crystal & symmetry & case & theory & remark & result \\
\hline
ordered Hg$_{0.6}$Zn$_{0.4}$Te & Imm2, No. 44 & (100) slab, 4.5 Å film & HSE & - & calculated band gap 2.36 eV \\
Ag$_2$Au$_3$ & P$\bar{1}$, No. 2 & - & r²SCAN & - & DOS at the Fermi level (SOC included) 0.26 per eV per atom \\
YCu$_2$P$_2$ & P$\bar{3}$m1, No. 164 & - & r²SCAN & - & RMS Fermi velocity v$_F$,rms 5.68 10⁵ m/s; plasma frequency ω$_p$ along a 4.86 eV; plasma frequency ω$_p$ along b 4.86 eV; Drude plasma frequency for E ∥ c 4.61 eV \\
Ti$_4$CuSnN$_2$ & P$\bar{6}$m2, No. 187 & - & r²SCAN & - & unscreened Drude plasma energy 2.82 eV; unscreened plasma energy (minimum over polarisation directions) 1.51 eV; lowest plasmon energy 15.25 eV; absorptance averaged over the solar spectrum in the opaque limit 42 %; visible light transmission (VLT) through a 10 nm film 20 %; hyperbolic spectral bandwidth Δ(ħω) 0.00 eV \\
MnFe$_5$Ga$_4$ & P4/mmm, No. 123 & - & GGA-PBEsol & - & D$_{calc}$ 8.935 g/cc; mean distance to the closest neighbouring atom 2.447 Å; length of lattice vector a 2.829 Å; c lattice constant 14.23 Å; ⟨d$_{NN}$⟩ (Ga site, 8-fold coordination) 2.469 Å \\
Ag$_2$AuSbSe$_4$ & I$\bar{4}$, No. 82 & recoil-free γ-ray resonance absorption by antimony-121 & r2SCAN+rVV10 & - & isomeric shift of Sb referred to InSb -0.68 mm/s; e²qQ for Sb -0.48 mm/s; EFG V$_{zz}$ (Sb) 1.10 ×10²¹ V/m²; η$_Q$(Sb) 0.00 \\
ordered In$_{0.5}$Ga$_{0.5}$N & I$\bar{4}$2d, No. 122 & - & r²SCAN & signs depend on the cell's orientation & linear electro-optic coefficient r$_{41}$ 1.66 pm/V; linear electro-optic coefficient r$_{63}$ 1.47 pm/V \\
Y2TiNi3Ge4 & P-4m2 & - & r²SCAN & - & CIE 1976 lightness 74; CIE a* 5; CIELAB yellow-blue coordinate b* 2; CIELAB chroma 5 \\